{"compound": "rhombohedral ZnY₈Se₄S₃", "space_group": "R3̄m", "method": "r²SCAN", "colour CIELAB (L*)": 70, "colour CIELAB (a*)": 5, "colour CIELAB (b*)": 19, "colour CIELAB (C*)": 20}
{"compound": "monoclinic Pt₄TiHf₃", "space_group": "Pm", "method": "r²SCAN", "colour CIELAB (L*)": 76, "colour CIELAB (a*)": -1, "colour CIELAB (b*)": 6, "colour CIELAB (C*)": 6}
{"compound": "orthorhombic Ni₂W", "space_group": "Immm", "method": "r²SCAN", "colour CIELAB (L*)": 81, "colour CIELAB (a*)": 1, "colour CIELAB (b*)": -3, "colour CIELAB (C*)": 3}
{"compound": "Sr2Ni4ZnSb3", "space_group": "P-4m2", "method": "r²SCAN", "colour CIELAB (L*)": 75, "colour CIELAB (a*)": 1, "colour CIELAB (b*)": 16, "colour CIELAB (C*)": 16}
{"compound": "Y6Rh5Au", "space_group": "Cmmm", "method": "r²SCAN", "colour CIELAB (L*)": 72, "colour CIELAB (a*)": 9, "colour CIELAB (b*)": 10, "colour CIELAB (C*)": 13}
{"compound": "hexagonal V₂ZrB₆", "space_group": "P6/mmm", "method": "r²SCAN", "colour CIELAB (L*)": 75, "colour CIELAB (a*)": 2, "colour CIELAB (b*)": 4, "colour CIELAB (C*)": 4}
{"compound": "monoclinic Au₂TeS", "space_group": "Cm", "method": "r2SCAN+rVV10", "colour CIELAB (L*)": 75, "colour CIELAB (a*)": -1, "colour CIELAB (b*)": 2, "colour CIELAB (C*)": 2}
{"compound": "orthorhombic NiB", "space_group": "P2₁2₁2₁", "method": "r²SCAN", "colour CIELAB (L*)": 77, "colour CIELAB (a*)": -1, "colour CIELAB (b*)": 4, "colour CIELAB (C*)": 4}
{"compound": "SrCaAg4In2", "space_group": "R-3m", "method": "r²SCAN", "colour CIELAB (L*)": 84, "colour CIELAB (a*)": -3, "colour CIELAB (b*)": 18, "colour CIELAB (C*)": 18}
{"compound": "orthorhombic CuMgSr", "space_group": "Immm", "method": "r²SCAN", "colour CIELAB (L*)": 86, "colour CIELAB (a*)": -1, "colour CIELAB (b*)": 4, "colour CIELAB (C*)": 4}
{"compound": "orthorhombic Al₃PdRh₂Zr₂Hf", "space_group": "Amm2", "method": "r²SCAN", "colour CIELAB (L*)": 81, "colour CIELAB (a*)": -3, "colour CIELAB (b*)": 4, "colour CIELAB (C*)": 5}
{"compound": "FeCoAl12", "space_group": "Amm2", "method": "r²SCAN", "colour CIELAB (L*)": 84, "colour CIELAB (a*)": 1, "colour CIELAB (b*)": 1, "colour CIELAB (C*)": 2}
{"compound": "orthorhombic Sn₃AgSr", "space_group": "Cmcm", "method": "r²SCAN", "colour CIELAB (L*)": 80, "colour CIELAB (a*)": -1, "colour CIELAB (b*)": -3, "colour CIELAB (C*)": 3}
{"compound": "rhombohedral Cu₂TeS", "space_group": "R3m", "method": "r²SCAN", "colour CIELAB (L*)": 79, "colour CIELAB (a*)": 9, "colour CIELAB (b*)": 39, "colour CIELAB (C*)": 40}
{"compound": "orthorhombic IrTi₆N₄", "space_group": "Cmcm", "method": "r²SCAN", "colour CIELAB (L*)": 78, "colour CIELAB (a*)": -1, "colour CIELAB (b*)": 3, "colour CIELAB (C*)": 3}
{"compound": "Ni6BAs2", "space_group": "P-62m", "method": "r²SCAN", "colour CIELAB (L*)": 80, "colour CIELAB (a*)": 2, "colour CIELAB (b*)": 3, "colour CIELAB (C*)": 4}